Calculated properties

r2SCAN shifted to the HSE06 gap run on BaSrYNbO6 (space group F-43m) finished: direct absorption onset at α = 10 μm⁻¹ = 5.01 eV, direct absorption coefficient at 589 nm = 0.00 per μm, maximum theoretical PV efficiency for a 0.5-micrometer-thick absorber (direct absorption only) = 0.0 %
r²SCAN run on Ca5PtGe2 (space group I4/mcm) finished: reflectivity at 450 nm = 48 %, reflectivity at 550 nm = 44 %, reflectivity at 633 nm = 33 %, reflectivity at 650 nm = 38 %
r²SCAN run on Mg3RuRh2In3 (space group P-62m) finished: Re εr at 633 nm wavelength = -4.0, Im(ε) at 633 nm = 17
r²SCAN run on MnCoAl2 (space group P4/mmm), transition: Curie finished: ΔE (magnetically ordered → spin-disordered) = 75 meV per spin, ratio of spin-disordered to spin-ordered local moment magnitude = 101 %, pressure change on spin disordering = 1.3 GPa